We ran DFT-r2SCAN on ScCoNi2C (space group P4/mmm, No. 123) and found that its elastic tensor component C11 is 351 GPa, its elastic tensor component C12 is 113 GPa, its elastic tensor component C13 is 106 GPa, its elastic tensor component C33 is 383 GPa, its elastic tensor component C44 is 59.7 GPa and its elastic tensor component C66 is 31.8 GPa. When a Ba-site vacancy (V_Ba) in Ba3Ca2Si2N6 (space group C2/c, No. 15) (Wyck. 8f, x/a = 0.06, y/b = 0.24, z/c = 0.99) is calculated with r2SCAN with HSE06 band edges (remark: further charges may be stable), the number of unpaired electrons (q = -1) is 1 and the number of unpaired electrons (q = -2) is 0.00. We ran DFT-r2SCAN on CaAu4ZnAl2 (space group R-3m) and found that its calcium electric field gradient (Vzz) is 0.27 ×10²¹ V/m², its electric field gradient asymmetry η at the calcium nucleus is 0.00, its magnitude of e²qQ/h at the Ca site is 0.270 MHz, its highest nuclear quadrupole resonance frequency of calcium is 0.058 MHz, its zinc electric field gradient (Vzz) is 2.24 ×10²¹ V/m² and its electric field gradient asymmetry η at the zinc nucleus is 0.00. We ran DFT-PBEsol on BaNiGe3 (space group I4mm, No. 107) and found that its ΔEf is -0.52 eV atom⁻¹.